Simulation summary

Formula	Space group	System	Method	Result
Cr3MnAs4	P2/m	-	r2SCAN	electrons per atom (filled shells, As 4p) 3.9; band centre from the Fermi level (filled shells, As 4p) -3.38 eV
orthorhombic Cr<sub>2</sub>FeC	Pnma, orthorhombic	-	r2SCAN	elastic constant (C11) 302 GPa; elastic constant (C12) 110 GPa; elastic constant (C13) 80.7 GPa; elastic constant (C22) 308 GPa; elastic constant (C23) 51.4 GPa; elastic constant (C33) 283 GPa
Bi<sub>2</sub>SSeI<sub>2</sub>	-	Cl replacing I (ClI) (site 2 of 2) in a sheet, 1 in 12	PBEsol	theoretical widest gap near the Fermi level 1.573 eV; theoretical gap between filled and empty levels 1.573 eV
tetragonal AgZn<sub>2</sub>GaO<sub>4</sub>	I-42m, tetragonal	-	r2SCAN	powder d 58.7 pm/V; largest d with pump and harmonic polarised alike 80.2 pm/V; Miller ratio 0.967 pm/V